Computed values

NiAl$_{15}$W$_{8}$O$_{48}$ (P312) by HSE06 => unit cell volume (Z = 1) 668.2 Å³
Ga$_{8}$Se$_{5}$S$_{3}$ (P3m1) by r2SCAN+D4 => unit cell volume (16 atoms) 376.2 Å³
Al$_{3}$S$_{4}$ (C2/m) by PBEsol => unit cell volume 242.5 Å³, number of formula units Z 2, volume per atom 17.32 Å³
Li$_{2}$MgZnSb$_{2}$ (P$\bar{4}$m2) by r²SCAN => unit cell volume 136.9 Å³, number of formula units Z 1
Co$_{2}$Pd$_{2}$Si (Cmmm) by r²SCAN => unit cell volume (10 atoms) 137.4 Å³
Al2CrCl8 (Pca21) by r2SCAN+U+rVV10 => unit cell volume 1122 Å³, number of formula units Z 4, volume per atom 25.51 Å³
Ti$_{3}$NbAl$_{2}$ (P$\bar{3}$m1) by r2SCAN+SOC => unit cell volume 99.34 Å³, number of formula units Z 1
YMn2Se4 (Cmcm) by r²SCAN => unit cell volume 616.0 Å³, number of atoms in the cell 28
Pb$_{3}$NiTe$_{4}$ (R3m) by rev-vdW-DF2 => unit cell volume (hexagonal axes) 746.4 Å³, number of atoms in the cell 24
WSnS$_{2}$Se$_{2}$ (Cm) by r2SCAN+rVV10 => unit cell volume 270.1 Å³, number of atoms in the cell 12, volume per atom 22.51 Å³
TaTiS2Se2 (C2/m) by PBE+D3(BJ) => unit cell volume 235.9 Å³, number of atoms in the cell 12
Ga3AlNAs3 (Pmm2) by PBEsol0 => unit cell volume (Z = 1) 151.8 Å³
LuNaSSe (I4$_{1}$md) by r²SCAN => unit cell volume 360.6 Å³, number of atoms in the cell 16
anatase TiO$_{2}$ (I4$_{1}$/amd) by r²SCAN => unit cell volume (Z = 4) 136.8 Å³
Ta$_{7}$Ir (Im$\bar{3}$m) by PET-OMat-S (machine-learned potential) => unit cell volume (Z = 2) 281.3 Å³, volume per atom 17.58 Å³
La$_{3}$As$_{2}$S (P$\bar{3}$m1) by PET-MAD-S 1.6 (machine-learned potential) => unit cell volume 168.2 Å³, number of formula units Z 1
MoSi (P213) by SevenNet-0 (machine-learned potential) => unit cell volume 117.0 Å³, number of atoms in the cell 8
anticotunnite Na$_{2}$S by r²SCAN => unit cell volume 253.4 Å³, number of atoms in the cell 12, volume per atom 21.12 Å³
K2HgSnTe4 (I-42m, tetragonal) by HSE06 => unit cell volume 568.0 Å³, number of formula units Z 2
Ag$_{2}$GeTe$_{3}$ (Cmc2$_{1}$) by PET-OMat-S (machine-learned potential) => unit cell volume 775.0 Å³, number of formula units Z 4
Ag$_{5}$GaAs (P4/mmm) by OFR2 => unit cell volume (Z = 1) 125.8 Å³
Ca$_{2}$Ag$_{2}$I (R$\bar{3}$m) by r2SCAN+rVV10 => unit cell volume (hexagonal axes) 444.1 Å³, number of atoms in the cell 15
CdHg3TeSSe2 (Amm2, #38) by SevenNet-0 (machine-learned potential) => unit cell volume 499.6 Å³, number of formula units Z 2
Cs$_{2}$NaRhCl$_{6}$ (Fm$\bar{3}$m) by PBEsol => unit cell volume 1061 Å³, number of atoms in the cell 40